DFT results

- cubic CoMg (space group Pm-3m): PBEsol+DMFT Sommerfeld coefficient 17.922 mJ/(mol K²)
- orthorhombic TaCo (space group Cmcm): PBEsol+DMFT Sommerfeld coefficient 2.372 mJ/(mol K²)